We ran DFT-r2SCAN on tetragonal Mn3Co4Ga (space group I4/mmm, #139) and found that its ħω_p (intraband, unscreened) is 2.94 eV, its lowest principal unscreened plasma frequency is 2.73 eV, its solar-weighted absorptance of an optically thick sample is 44 %, its luminous transmittance T_lum for a 10 nm thin film is 18 % and its mean ε2 over 800–2500 nm (interband only, no Drude term) is 36.
We ran DFT-r2SCAN on Ti2RuPt (space group P4/mmm) and found that its ħω_p (intraband, unscreened) is 4.90 eV, its lowest principal unscreened plasma frequency is 4.74 eV, its first (lowest) plasmon energy is 12.01 eV, its solar-weighted absorptance of an optically thick sample is 44 %, its luminous transmittance T_lum for a 10 nm thin film is 22 % and its hyperbolic bandwidth is 0.00 eV.